DFT results

With r²SCAN, we obtain for Ag₂RuO₂(AsO₄) in P1̄ a volume of 14 Å³/atom.

With r²SCAN, we obtain for AgPbSeI in P3m1 a volume of 34 Å³/atom.